Computed values

MgMoN₂ (P6₃/mmc)
functional: GGA-PBEsol
conventional cell volume (8 atoms): 76.46 Å³

Zr₅Ru₁₉P₁₂ (P6̄2m)
functional: r²SCAN
unit cell volume: 512.6 Å³
number of formula units Z: 1
volume per atom: 14.24 Å³

SnSi₂Ge₃ (I4̄m2)
functional: WC
unit cell volume (12 atoms): 282.8 Å³

ScGe₂TaO₈ (I4̄m2)
functional: r²SCAN
unit cell volume: 268.2 Å³
number of atoms in the cell: 24

LuNi₃Si₂ (P6/mmm)
functional: BEEF-vdW
volume of the unit cell: 82.82 Å³
number of formula units Z: 1
volume per atom: 13.80 Å³

YMnSi (P4/nmm)
functional: r²SCAN
unit-cell volume (Z = 2): 115.9 Å³

CaMn₂Bi₂ (P3̄m1)
functional: N12
remark: not the ground state; doubtful: it relaxed to a cell whose proportions differ from the given one's by over 8%
cell volume: 121.7 Å³
number of atoms in the cell: 5
volume per atom: 24.35 Å³

InGaSe₂Te (R3m)
functional: PBE+D3(BJ)
unit-cell volume (hexagonal axes, 15 atoms): 369.0 Å³

Ga3AlP3Sb (Pmm2)
functional: GGA-PBEsol
unit cell volume: 176.7 Å³
number of atoms in the cell: 8

CaSiF₆ (P1̄)
functional: r²SCAN
volume of the conventional unit cell: 181.3 Å³
number of atoms in the cell: 16

CsGaF₄ (P4/mmm)
functional: r²SCAN
volume of the unit cell: 97.14 Å³
number of formula units Z: 1
volume per atom: 16.19 Å³

ScAlN₂ (P3m1)
functional: AM05
volume of the conventional unit cell: 49.26 Å³
number of formula units Z: 1

wolframite-type MgWO4 (P2/c)
functional: r²SCAN
unit cell volume (Z = 2): 130.8 Å³

CsRbTeSe (P3m1)
functional: GGA-PBEsol
cell volume V: 171.9 Å³
number of atoms in the cell: 4

K₂RbIrH₆ (Fm3̄m)
functional: r²SCAN
conventional cell volume (40 atoms): 613.3 Å³
volume per atom: 15.33 Å³

CaMgS₂O₈ (P3̄m1)
functional: HSE
cell volume (12 atoms): 148.6 Å³
volume per atom: 12.38 Å³

Li₂ZnBr₄ (I4̄)
functional: r²SCAN
volume of the conventional unit cell (Z = 2): 380.6 Å³

Cs₂PtC₂ (P3̄m1)
functional: optB88-vdW
unit cell volume: 149.0 Å³
number of atoms in the cell: 5
volume per atom: 29.80 Å³

La3AgSnS7 (P63)
functional: r²SCAN
unit cell volume (Z = 2): 576.0 Å³

CaYAu₂Ga₄ (Amm2)
functional: r²SCAN
unit-cell volume: 307.5 Å³
number of formula units Z: 2
volume per atom: 19.22 Å³

Hg2SSe (R3m)
functional: Stillinger-Weber (force field)
unit cell volume (hexagonal axes): 318.9 Å³
number of atoms in the cell: 12

Tl5ICl4 (C2/m)
functional: r2SCAN+rVV10
conventional cell volume: 668.6 Å³
number of formula units Z: 2

Zn2SnSiSb3P (P1)
functional: GGA-PBEsol
volume of the unit cell (8 atoms): 212.6 Å³

NbWCr2 (Fm-3m)
functional: GGA-PBEsol
conventional cell volume (Z = 4): 221.5 Å³

MgZrN2 (Fd-3m)
functional: r²SCAN
cell volume V (Z = 16): 736.0 Å³

inverse perovskite Ti₃InN
functional: GGA-PBEsol
unit cell volume: 71.51 Å³
number of formula units Z: 1

WC-type MoP
functional: LDA
volume of the conventional unit cell (Z = 1): 27.82 Å³

NiRuRh₂ (P4/mmm)
functional: r²SCAN
unit-cell volume: 51.92 Å³
number of atoms in the cell: 4

GaAsP2S6 (R3)
functional: LDA
unit cell volume (hexagonal axes, Z = 3): 629.8 Å³

Ga4NPAs2 (R3m)
functional: PET-MAD-S 1.6 (machine-learned potential)
cell volume V (hexagonal axes, Z = 3): 459.2 Å³

RbLu(SeO₃)₂ (P6₃mc)
functional: r²SCAN
cell volume V: 354.8 Å³
number of formula units Z: 2

V₈Sn (I4/mmm)
functional: PET-OMat-S (machine-learned potential)
conventional cell volume: 259.4 Å³
number of atoms in the cell: 18